formula, symmetry, theory, remark, result
Ti₃Ru₃Ir₂RhAl₃, Imm2, PET-OMat-S (machine-learned potential), -, conventional cell volume (24 atoms) 339.4 Å³; volume per atom 14.14 Å³
Mg₂CoCu₃O₆, Pm, DFT-PBEsol, doubtful, conventional cell volume (12 atoms) 116.1 Å³; volume per atom 9.673 Å³
La₅AgZn₄, P4/mmm, DFT-PBEsol, -, conventional cell volume (Z = 1) 253.8 Å³
Ba₂EuWO₆, C2/m, PBE+U, -, conventional cell volume (20 atoms) 326.6 Å³